Calculated properties

- tetragonal boron antimonide in P42/mnm, #136: DFT (r2SCAN) unit-cell volume (Z = 4) 152.4 Å³, volume per atom 19.06 Å³
- ScAlSi in Cmcm: DFT (r2SCAN) unit cell volume 206.2 Å³, number of formula units Z 4
- α-glycine (aminoacetic acid): r²SCAN+D4 unit-cell volume 296.4 Å³, number of atoms in the cell 40, volume per atom 7.410 Å³
- orthorhombic BiSn2Au6Sb3 in Amm2, #38: hybrid DFT (HSE06) unit cell volume (Z = 2) 567.8 Å³
- orthorhombic La3SbAs2 in Immm, #71: PET-OMat-S (machine-learned potential) volume of the conventional unit cell (Z = 2) 377.7 Å³
- hexagonal Mn3Ge in P63/mmc: HSEsol conventional cell volume 123.8 Å³, number of atoms in the cell 8
- orthorhombic Hg2NaF5 in Cmcm, #63: DFT (r2SCAN) cell volume (32 atoms) 569.9 Å³
- rhombohedral TlNa2AsCl6 in R3, #146: r²SCAN+rVV10 conventional cell volume (hexagonal axes, 30 atoms) 794.4 Å³
- cubic perovskite lanthanum indium oxide: hybrid DFT (HSE06) unit cell volume 70.45 Å³, number of atoms in the cell 5
- NiPdGe2 in P21/m: DFT (r2SCAN) volume of the conventional unit cell 117.9 Å³, number of atoms in the cell 8
- trigonal ordered In0.25Ga0.75P in P3m1, #156: rev-vdW-DF2 conventional cell volume (8 atoms) 174.8 Å³
- CaYMgTaO6 in Pc: DFT (r2SCAN) unit cell volume (Z = 2) 235.2 Å³
- orthorhombic In4AuPtY2 in Amm2, #38: DFT (r2SCAN) cell volume V 357.1 Å³, number of atoms in the cell 16, volume per atom 22.32 Å³
- CeSi2 in Cmcm: DFT (r2SCAN) unit-cell volume 260.2 Å³, number of formula units Z 4
- monoclinic Sn2SiGe3 in Cm, #8: DFT (r2SCAN) cell volume V (Z = 2) 313.1 Å³
- cubic nickel digermanide in Fm-3m, #225: DFT (PBEsol) volume of the conventional unit cell (12 atoms) 182.1 Å³, volume per atom 15.17 Å³
- Cd3Ge in Fm-3m: DFT (PBEsol) cell volume V 331.8 Å³, number of formula units Z 4
- half-Heusler BeLiAs: hybrid DFT (HSE06) unit cell volume (12 atoms) 160.1 Å³
- Y3RuAl3Sn2 in P-62m: DFT (r2SCAN) cell volume (9 atoms) 197.6 Å³
- Au2InSn in R3m: DFT (r2SCAN) unit cell volume (hexagonal axes, 12 atoms) 276.8 Å³
- In3Ga2As5 in Imm2: DFT (PBEsol) volume of the unit cell 517.3 Å³, number of formula units Z 2
- CoAl6Ge2 in P-6: DFT (PBEsol) unit-cell volume (Z = 1) 145.8 Å³
- Tc3Ge in P42/mnm: DFT (PBEsol) unit cell volume 221.0 Å³, number of atoms in the cell 16
- orthorhombic YB2C4 in Cmmm, #65: DFT (r2SCAN) unit-cell volume (Z = 2) 142.5 Å³, volume per atom 10.18 Å³